Computed values

Compound  Space group  System  Functional  Remark  Result
ZnPSeS₂  #12  CB electrons  HSE06 + spin-orbit coupling  -  peak thermoelectric power factor per relaxation time at 300 K for a thermopower magnitude of 100 μV/K or more 2.4 ×10¹⁰ W/(m K² s); peak thermoelectric power factor per relaxation time at 600 K for a thermopower magnitude of 100 μV/K or more 36 ×10¹⁰ W/(m K² s)
MgBa₂P₂  #72  CB electrons  r²SCAN + spin-orbit coupling  The undoped crystal's own electrons and holes change the coefficient by 10 μV/K or more up to 10¹⁸ per cm³ at 900 K, and the second set's often at heavier doping and lower temperature too. Those values hang on the gap, and on giving electrons and holes the same relaxation time. r2SCAN usually makes a gap too narrow. HSE06 gives these bands a gap of 1.27 eV  peak thermoelectric power factor per relaxation time at 300 K for a thermopower magnitude of 100 μV/K or more 3.0 ×10¹⁰ W/(m K² s); peak thermoelectric power factor per relaxation time at 600 K for a thermopower magnitude of 100 μV/K or more 10 ×10¹⁰ W/(m K² s)
Cu3PS4  I-42m  electrons  r²SCAN + spin-orbit coupling  The undoped crystal's own electrons and holes change the coefficient by 10 μV/K or more up to 10¹⁸ per cm³ at 900 K, and the second set's often at heavier doping and lower temperature too. Those values hang on the gap, and on giving electrons and holes the same relaxation time. r2SCAN usually makes a gap too narrow. HSE06 gives these bands a gap of 2.11 eV  peak thermoelectric power factor per relaxation time at 300 K for a thermopower magnitude of 100 μV/K or more 6.8 ×10¹⁰ W/(m K² s)
LiLaP4O12  C2/c  holes  r²SCAN + spin-orbit coupling  The holes are so heavy that they may hop rather than move in bands, which the calculation assumes  maximum PF/τ at 300 K 3.5 ×10¹⁰ W/(m K² s); maximum PF/τ at 600 K 3.8 ×10¹⁰ W/(m K² s); maximum PF/τ at 900 K 3.7 ×10¹⁰ W/(m K² s)